First-principles data

| Compound | Symmetry | Case | Theory | Remark | Result |
|---|---|---|---|---|---|
| TaNb2Te6 | #12 | - | r²SCAN+rVV10 | - | Te 5p electron count per atom (filled states) 4.1; occupied Te 5p band center relative to the Fermi level -3.09 eV |
| TiO2(100) (P4_2/mnm) on chalcopyrite-type CuPN2(101) | - | - | r²SCAN+rVV10 with HSE06 band edges | - | valence band lineup (TiO2 measured from CuPN2) -0.713 eV; conduction band lineup (TiO2 measured from CuPN2) -0.627 eV |
| La2TeS2 | P-3m1 | (10-10) surface, ending in half a plane of Te over LaS | r²SCAN+rVV10 | - | surface energy σ 0.84 J/m^2 |
| C6H6AgNO3S | #14 | silver vacancy, μi fixed by the host's decomposition phases | r²SCAN+rVV10 with HSE06 band edges | further charges may be stable | formation energy ΔEf with the Fermi level at the center of the bandgap -0.27 eV |
| Sc4Au3In | #166 | (11-20) facet, d_slab = 4.8 Å | HSE06 | - | work function φ 3.88 eV |
| MgSnP2 | #29 | - | r²SCAN | - | magnetization M 0.00 μ_B/atom |
| C18H18N4O8S2Zn | #2 | - | r²SCAN+rVV10 | - | compression modulus 26 GPa |
| Al2SeSBrCl | Pm | 1 + 1 superlattice | r²SCAN+D3(BJ) | - | computed band gap 3.06 eV |